Crystal; Symmetry; Method; Result
ZrRhSn intermetallic; P-62m; DFT-r2SCAN; DOS at the Fermi level (SOC included) 0.22 per eV per atom
HfZrTiNiPd3As4; Pm; DFT-r2SCAN; DOS at the Fermi level (SOC included) 0.11 per eV per atom
zirconium tantalum telluride Zr3TaTe8; R-3m; r2SCAN+rVV10; DOS at the Fermi level (SOC included) 0.41 per eV per atom
Ti6C4Sb; Cmcm; DFT-r2SCAN; DOS at the Fermi level (SOC included) 0.28 per eV per atom
zirconium vanadium telluride ZrVTe4; P2/m; r2SCAN+rVV10; DOS at the Fermi level (SOC included) 0.36 per eV per atom
ScZrNi2Sn2 intermetallic; R3m; DFT-r2SCAN; DOS at the Fermi level (SOC included) 0.59 per eV per atom
thallium selenide TlSe3; Aea2; r2SCAN+rVV10; DOS at the Fermi level (SOC included) 0.61 per eV per atom
BaCo4Sn6 intermetallic; I-42m; DFT-r2SCAN; DOS at the Fermi level (SOC included) 0.30 per eV per atom
Ni4Rh3Ir4 intermetallic; Immm; DFT-r2SCAN; "DOS at the Fermi level (SOC included) 1.11 per eV per atom; binding energy per atom relative to free atoms (SOC included) 5.41 eV atom⁻¹"
WCrIr2; I4/mmm; DFT-r2SCAN; "DOS at the Fermi level (SOC included) 0.62 per eV per atom; binding energy per atom relative to free atoms (SOC included) 6.20 eV atom⁻¹"
CaAu2Ge2; I4/mmm; DFT-r2SCAN; DOS at the Fermi level (SOC included) 0.28 per eV per atom
LaMgIr intermetallic; P-62m; DFT-r2SCAN; "DOS at the Fermi level (SOC included) 0.55 per eV per atom; binding energy per atom relative to free atoms (SOC included) 4.60 eV atom⁻¹"
copper rhodium iridium sulfide CuRhIrS4; Imma; DFT-r2SCAN; "DOS at the Fermi level (SOC included) 0.53 per eV per atom; binding energy per atom relative to free atoms (SOC included) 4.44 eV atom⁻¹"
lanthanum tin antimonide LaSn2Sb2; Cmcm; r2SCAN+rVV10; DOS at the Fermi level (SOC included) 0.32 per eV per atom
potassium nickel neptunium selenide K2Ni2NpSe4; C2/m; DFT-r2SCAN; DOS at the Fermi level (SOC included) 0.35 per eV per atom
Ta2VRu3; Cmmm; DFT-r2SCAN; "DOS at the Fermi level (SOC included) 0.89 per eV per atom; binding energy per atom relative to free atoms (SOC included) 6.64 eV atom⁻¹"
silver telluride AgTe2; P63/mmc; r2SCAN+rVV10; DOS at the Fermi level (SOC included) 0.45 per eV per atom
Ir3Ge; I4/mcm; DFT-r2SCAN; DOS at the Fermi level (SOC included) 0.55 per eV per atom
Sc4AuGa12 intermetallic; Im-3m; DFT-r2SCAN; DOS at the Fermi level (SOC included) 0.37 per eV per atom
yttrium chromium antimonide Y6CrSb2; P-62m; r2SCAN+rVV10; DOS at the Fermi level (SOC included) 0.51 per eV per atom
Cu3Au5 intermetallic; P4/mmm; DFT-r2SCAN; DOS at the Fermi level (SOC included) 0.29 per eV per atom
Ta5VMo4; P4/mmm; DFT-r2SCAN; DOS at the Fermi level (SOC included) 0.75 per eV per atom
CaAu6Zn4 intermetallic; P-6m2; DFT-r2SCAN; DOS at the Fermi level (SOC included) 0.37 per eV per atom
Hf2Pd3Ag; P4mm; DFT-r2SCAN; DOS at the Fermi level (SOC included) 0.30 per eV per atom
MgHf2Nb intermetallic; P4/mmm; DFT-r2SCAN; "DOS at the Fermi level (SOC included) 1.07 per eV per atom; binding energy per atom relative to free atoms (SOC included) 4.94 eV atom⁻¹"
Li4Sc3US8; R-3m; DFT-r2SCAN; DOS at the Fermi level (SOC included) 0.12 per eV per atom
La2MgAg4Sn3 intermetallic; P-4m2; DFT-r2SCAN; DOS at the Fermi level (SOC included) 0.37 per eV per atom
YCu5Au7 intermetallic; Imm2; DFT-r2SCAN; DOS at the Fermi level (SOC included) 0.31 per eV per atom
lithium protactinium uranium selenide Li3PaU2Se6; C2/m; DFT-r2SCAN; DOS at the Fermi level (SOC included) 0.38 per eV per atom
tantalum ditelluride; Pnma; r2SCAN+rVV10; DOS at the Fermi level (SOC included) 0.46 per eV per atom
Zr6PtAs2; P-62m; DFT-r2SCAN; DOS at the Fermi level (SOC included) 0.62 per eV per atom
TiRhPtGa intermetallic; I-4m2; DFT-r2SCAN; DOS at the Fermi level (SOC included) 0.20 per eV per atom